{"formula": "In4GaAs2Sb3", "sg": "No. 160", "xc": "PBEsol", "unit-cell volume (hexagonal axes) [Å³]": 923.9, "number of atoms in the cell": 30, "volume per atom [Å³]": 30.80}
{"formula": "hexagonal WO3", "sg": "No. 191", "xc": "r2SCAN", "unit-cell volume (Z = 3) [Å³]": 179.2}
{"formula": "stannite Cu2ZnSiTe4", "sg": "No. 121", "xc": "optB88-vdW", "unit-cell volume (16 atoms) [Å³]": 450.4}
{"formula": "Mn(BF4)F", "sg": "No. 15", "xc": "r2SCAN+U", "unit-cell volume [Å³]": 391.7, "number of formula units Z": 4}